According to r2SCAN+U+rVV10, AgMo6Br13 (P-1) has a mean Bader basin volume (Ag) of 22.6 Å³, a mean Bader basin volume (Mo) of 13.9 Å³ and a mean Bader basin volume (Br) of 32.8 Å³.

At the r2SCAN level, Na2BeF4 (P21/c) shows a rms displacement at 298 K (F, a) of 0.127 Å, a rms displacement at 298 K (F, b) of 0.128 Å and a rms displacement at 298 K (F, c) of 0.131 Å.

At the optB88-vdW level, Sc2S2Se (Immm) shows a calculated band gap of 1.2 eV.

At the r2SCAN level, the (103) surface of DyRh2Ge2 (I4/mmm) (ending in Rh over Ge) shows a tensile surface stress averaged over directions of -0.1 N/m.

According to r2SCAN, Fe2Zn3 (I4/mmm) has a ratio of the second-greatest to the greatest of the three principal plasma energies of 1, a share of sunlight that a flat surface absorbs of 34 %, a transmittance of daylight through a film 10 nm thick of 30 %, a plasmonic quality −ε1/ε2 at 633 nm of 0.41, a reflectance at 633 nm of 60 % and a contrast of the reflectance between polarisations at 633 nm of 7 points.

According to r2SCAN, SrNiZn2Ga (P4/mmm) has a field gradient Vzz (Ga) of -15.3 ×10²¹ V/m², a field gradient's asymmetry (Ga) of 0.00, a quadrupole coupling size (Ga) of 63.1 MHz and a highest NQR line (Ga) of 31.5 MHz.

According to r2SCAN, ordered In0.5Ga2.5Sn2 (P4/mmm) has a colour CIELAB (L*) of 95, a colour CIELAB (a*) of 0.00, a colour CIELAB (b*) of -1 and a colour CIELAB (C*) of 1.

At the r2SCAN+U level, Zn2Ni11O13 (Immm) shows a shear modulus of 102 GPa, a Young's modulus of 263 GPa, a Poisson ratio of 0.29, a density of 6.81 g/cm³, a hydrostatic bulk modulus of 209 GPa and a universal anisotropy index of 0.08.

According to PBEsol, NbAg4 (I4/m) (-1% biaxial strain in the (001) plane) has a lowest optical phonon at the zone centre (negative if imaginary) of 119.0 cm⁻¹.

According to r2SCAN, Mn2Co2Ir2AlSi (P-4m2) has an elastic constant (C11) of 388 GPa, an elastic constant (C12) of 105 GPa, an elastic constant (C13) of 178 GPa, an elastic constant (C33) of 308 GPa, an elastic constant (C44) of 141 GPa and an elastic constant (C66) of 68.6 GPa.

At the r2SCAN+rVV10 level, ScInS3 (P2_1/m) shows an elastic constant (C44) of 16.8 GPa, an elastic constant (C55) of 5.9 GPa, an elastic constant (C66) of 17.9 GPa, an elastic constant (C15) of 8.7 GPa, an elastic constant (C25) of 7.1 GPa and an elastic constant (C35) of 2.5 GPa.

According to r2SCAN shifted to the HSE06 gap, Na3ScCr2S6 (C2/m) has a refractive index at 589 nm (perpendicular to the ab plane) of 2.45, a refractive index at 589 nm (along b) of 2.79 and a refractive index at 589 nm (along a) of 2.79.

According to HSE06, K2MoO2(PO4) (Fmm2) has a calculated least direct gap of 3.08 eV.

At the r2SCAN level, wurtzite-derived CdGeN2 shows a bulk modulus of 163 GPa.

According to r2SCAN+rVV10, a-As26Ge29Se30Te15 (remark: a learned potential made the glass) has a density of 4.798 g/cm³, a Young's modulus of 23.021 GPa, a mean coordination of 2.840, a mean bond length of 2.490 Å and a formation energy of -0.032 eV/atom.

At the r2SCAN level, Ag2GaBSe4 (I-4) (remark: without LO-TO splitting) shows a top optical phonon of 536 cm-1.

According to r2SCAN, Y3Pt4Si6 (P2_1/m) has a plasma frequency of 3.93 eV, a rms Fermi velocity of 5.60 ×10⁵ m/s, a resistivity times mean free path of 18.7 ×10⁻¹⁶ Ω m², a lowest plasma frequency of 2.78 eV, a highest plasma frequency of 5.19 eV and a resistivity times mean free path along best axis of 11.3 ×10⁻¹⁶ Ω m².

At the r2SCAN+rVV10 with HSE06 band edges level, Se_i in As2Se3 (C2/m) (remark: further charges may be stable) shows a transition level above valence band (+2/+1) of 0.06 eV, a transition level below conduction band (+2/+1) of 1.00 eV, a transition level above valence band (+1/0) of 0.13 eV and a transition level below conduction band (+1/0) of 0.93 eV.

According to MACE-MPA-0 (machine-learned potential), InCuAl2O4 (P-6m2) has a lowest optical phonon at the zone centre (negative if imaginary) of 61.41 cm⁻¹.

At the r2SCAN shifted to the HSE06 gap level, Cm2O2(SO4) (C2/c) shows a refractive index at 589 nm (perpendicular to the bc plane) of 1.90, a refractive index at 589 nm (along c) of 1.94 and a refractive index at 589 nm (along b) of 1.94.

According to r2SCAN+rVV10, AlGeTe3 (P-31m) has an elastic constant (C11) of 98.1 GPa, an elastic constant (C12) of 27.6 GPa, an elastic constant (C13) of 8.4 GPa, an elastic constant (C33) of 28.5 GPa, an elastic constant (C44) of 6.5 GPa and an elastic constant (C15) of 2.2 GPa.

According to r2SCAN, Y2HfP3(001) surface (I4/mmm) (16.3 Å film) has a mean distance to the nearest neighbour of 2.672 Å, a distance between the film's outermost nuclei of 13.65 Å and a shortest distance between two atoms of 2.628 Å.

At the HSE06 level, Si_i-B_Si in c-Si (remark: shallow levels aren't counted) shows a highest stable charge of 1 e and a lowest stable charge of -1 e.

At the r2SCAN level, TaMo15 (Pm-3m) shows a bulk modulus of 268 GPa.